Crystal	Space group	Functional	Result
monoclinic TlCaPS4	No. 11	r²SCAN+rVV10	distance to the convex hull 0.0 meV/atom; atomization energy per atom 3.97 eV atom⁻¹; calculated density 3.95 g/cc; ΔHf (incl. SOC) -1.032 eV atom⁻¹
orthorhombic Rb2SrCuCl5	No. 36	r²SCAN+rVV10	distance to the convex hull 39 meV/atom; atomization energy per atom 3.70 eV atom⁻¹; calculated density 3.23 g/cc
rhombohedral SrSiF6	No. 148	r2SCAN meta-GGA	distance to the convex hull 31 meV/atom; atomization energy per atom 5.25 eV atom⁻¹; calculated density 3.48 g/cc
orthorhombic La3CrSe6	No. 58	r²SCAN+rVV10	distance to the convex hull 14 meV/atom; atomization energy per atom 5.24 eV atom⁻¹; calculated density 6.18 g/cc